Computed values

r2SCAN+DMFT at 600 K with a fixed double counting run on MnPt7 [Fm-3m] (remark: with mostly assumed scattering) finished: electrons' thermal conductivity at 600 K by DMFT = 99.9 W/(m K)